Formula & Space group & Theory & Result \\
\hline
In3P2As & C2221 & PET-MAD-S 1.6 (machine-learned potential) & unit cell volume (Z = 4) 638.2 Å³ \\
TiAg & Pm$\bar{3}$m & r2SCAN-L & cell volume (2 atoms) 35.43 Å³ \\
monoclinic KClO3 & P21/m & r²SCAN & volume of the unit cell 170.4 Å³; number of atoms in the cell 10; volume per atom 17.04 Å³ \\
HfNbN$_{2}$ & Cm & r²SCAN & cell volume V 267.7 Å³; number of atoms in the cell 24 \\